Simulation summary

3R-LaCuO$_2$ was studied in r²SCAN, where its elastic stiffness constant C$_{11}$ equals 162 GPa, its elastic stiffness constant C$_{12}$ equals 69.6 GPa, its elastic stiffness constant C$_{13}$ equals 78.3 GPa, its elastic stiffness constant C$_{33}$ equals 204 GPa, its elastic stiffness constant C$_{44}$ equals 11.3 GPa and its elastic stiffness constant C$_{14}$ equals -3.0 GPa.
Co2Ga2Ge (P-3m1) was studied in r²SCAN, where its elastic stiffness constant C$_{11}$ equals 271 GPa, its elastic stiffness constant C$_{12}$ equals 123 GPa, its elastic stiffness constant C$_{13}$ equals 93.5 GPa, its elastic stiffness constant C$_{33}$ equals 311 GPa, its elastic stiffness constant C$_{44}$ equals 79.1 GPa and its elastic stiffness constant C$_{14}$ equals -7.1 GPa.
Within r2SCAN+rVV10, C$_{10}$H$_{12}$Cl$_2$CuN$_4$O$_2$ (P$\bar{1}$, triclinic) is found to have an elastic stiffness constant C$_{11}$ of 23.2 GPa, an elastic stiffness constant C$_{12}$ of 8.7 GPa, an elastic stiffness constant C$_{13}$ of 8.0 GPa, an elastic stiffness constant C$_{22}$ of 21.8 GPa, an elastic stiffness constant C$_{23}$ of 15.7 GPa and an elastic stiffness constant C$_{33}$ of 35.5 GPa.
Within r²SCAN, Sc$_3$HfAu$_4$ (R$\bar{3}$m, rhombohedral) is found to have an elastic stiffness constant C$_{11}$ of 183 GPa, an elastic stiffness constant C$_{12}$ of 97.9 GPa, an elastic stiffness constant C$_{13}$ of 79.6 GPa, an elastic stiffness constant C$_{33}$ of 185 GPa, an elastic stiffness constant C$_{44}$ of 31.2 GPa and an elastic stiffness constant C$_{14}$ of -11.9 GPa.
Sc$_2$Co$_2$Al (Immm, orthorhombic) was studied in r²SCAN, where its elastic stiffness constant C$_{44}$ equals 28.0 GPa, its elastic stiffness constant C$_{55}$ equals 50.3 GPa and its elastic stiffness constant C$_{66}$ equals 59.5 GPa.
Within r²SCAN, Y5InSi2 (I4/mcm) is found to have an elastic stiffness constant C$_{11}$ of 120 GPa, an elastic stiffness constant C$_{12}$ of 12.6 GPa, an elastic stiffness constant C$_{13}$ of 45.0 GPa, an elastic stiffness constant C$_{33}$ of 99.9 GPa, an elastic stiffness constant C$_{44}$ of 50.3 GPa and an elastic stiffness constant C$_{66}$ of 37.6 GPa.
Within r²SCAN, Sc$_3$Ru$_2$Si$_4$ (C2/m, monoclinic) is found to have an elastic stiffness constant C$_{11}$ of 199 GPa, an elastic stiffness constant C$_{12}$ of 111 GPa, an elastic stiffness constant C$_{13}$ of 71.6 GPa, an elastic stiffness constant C$_{22}$ of 232 GPa, an elastic stiffness constant C$_{23}$ of 88.4 GPa and an elastic stiffness constant C$_{33}$ of 266 GPa.
Within r²SCAN, Sr3Rh7P2 (R-3m) is found to have an elastic stiffness constant C$_{11}$ of 171 GPa, an elastic stiffness constant C$_{12}$ of 51.6 GPa, an elastic stiffness constant C$_{13}$ of 80.4 GPa, an elastic stiffness constant C$_{33}$ of 218 GPa, an elastic stiffness constant C$_{44}$ of 37.0 GPa and an elastic stiffness constant C$_{14}$ of 5.7 GPa.